Computed values

| formula | space group | method | result |
|---|---|---|---|
| tremolite (Ca$_2$Mg$_5$Si$_8$O$_{24}$H$_2$) | - | r²SCAN | elastic stiffness C44 83.0 GPa; elastic stiffness C55 70.2 GPa; elastic stiffness C66 49.3 GPa; elastic stiffness C15 -15.1 GPa; elastic stiffness C25 -7.8 GPa; elastic stiffness C35 -42.9 GPa |
| Ga$_2$Pt$_2$Ba$_3$ | Immm | r²SCAN | CIELAB lightness L* 74; a* coordinate in CIELAB color space 0.00; CIELAB b* 2; colour coordinate C* (CIELAB) 2 |